Simulation summary

At the r²SCAN+rVV10 level, zirconium disilicide (010) grown on AlGaN<sub>2</sub>(010) [wurtzite (10-10)], coincidence cell 2 shows a minimum atom–atom distance between film and substrate of 1.84 Å.
At the r²SCAN+rVV10 level, Ag1 Ga1 Mg1 Te3 [I-42d, #122] shows a shear elastic modulus of 15 GPa and an elastic modulus of 41 GPa.
At the DFT-r2SCAN level, S1 Zn1 Zr3 [Cmcm, #63] shows a density of electronic states at ε<sub>F</sub> of 0.86 per eV per atom.
According to DFT-r2SCAN, a neutral N vacancy in N5 Ti2 W3 [Amm2, #38] (N-rich) has a formation enthalpy of 1.56 eV.
According to an optimally tuned hybrid (PBE-based, with a spin-orbit correction), ordered AgGaSe<sub>0.5</sub>S<sub>1.5</sub> [C2, #5] has an excess of the minimum direct energy gap over E<sub>g</sub> as predicted by the optimally tuned hybrid of 0.00 eV.
At the SevenNet-l3i5+D3(BJ) (machine-learned potential) level, Al1 Bi1 Cl1 S4 Sb1 [Cm, #8] shows a lowest zone-centre optic mode frequency (negative when imaginary) of 38.98 cm-1.
According to r²SCAN+rVV10, Br6 Rb2 Si1 [Fm-3m, #225] has a V<sub>zz</sub>(Rb) of 0.00 ×10²¹ V/m², a V<sub>zz</sub>(Si) of 0.00 ×10²¹ V/m², a V<sub>zz</sub>(Br) of 41.0 ×10²¹ V/m², an EFG asymmetry (Br) of 0.00, an absolute value of eQV_zz/h at the bromine nucleus of 306 MHz and a highest-frequency Br NQR line of 153 MHz.
According to DFT-r2SCAN, Sc6P3Se2S [C2/m] has an electron occupation of the 3p subshell per sulfur atom of 4.9 and an E<sub>F</sub>-referenced center of mass of the occupied S 3p partial DOS of -5.02 eV.
According to MS1, Cd4 Se5 Sn1 [I4/mmm, #139] (+2% uniaxial strain along [110], other dimensions held) has a computed band gap of 0.00 eV.
According to r²SCAN+rVV10, Ge2O3(SO4) [Pmn21] has an absolute value of eQV_zz/h at the sulfur nucleus of 13.4 MHz and a highest-frequency S NQR line of 7.01 MHz.
According to DFT-r2SCAN, Ba2 H1 O3 Sc1 [I4mm, #107] has a Ba root mean square displacement (1D RMSD) at 0 K of 0.037 Å, a Sc root mean square displacement (1D RMSD) at 0 K of 0.040 Å, an O root mean square displacement (1D RMSD) at 0 K of 0.063 Å and a H root mean square displacement (1D RMSD) at 0 K of 0.156 Å.
According to r²SCAN+rVV10, the (210) surface of BaAg2Te2 [Pnma] (ending in Te over Te and Ba) has a surface formation energy of 0.57 J m⁻².
According to DFT-r2SCAN, Ba2 Bi1 Lu1 O6 [R-3, #148] has a V<sub>zz</sub>(Ba) of 2.28 ×10²¹ V/m², an EFG asymmetry (Ba) of 0.00, an absolute value of eQV_zz/h at the barium nucleus of 13.0 MHz, a highest-frequency Ba NQR line of 6.50 MHz, a V<sub>zz</sub>(Lu) of 1.58 ×10²¹ V/m² and an EFG asymmetry (Lu) of 0.00.
According to DFT-r2SCAN, Ag3 Ca2 Sc1 [P4/mmm, #123] has an average Ca Bader charge of 1.33 e, an average Sc Bader charge of 1.54 e and an average Ag Bader charge of -1.40 e.
At the optB88-vdW level, AuIn2 [Fm-3m] shows a modulus of elasticity in shear (isotropic) of 16.4 GPa, an isotropic modulus of elasticity E of 44.5 GPa, an effective isotropic Poisson ratio of 0.361, a C<sub>11</sub> of 74.2 GPa, a C<sub>12</sub> of 43.0 GPa and a C<sub>13</sub> of 43.0 GPa.
According to r²SCAN+U, Co1 Cu1 O8 Pu2 [Cmmm, #65] has a ΔE to next VB (same spin) of 0.11 eV.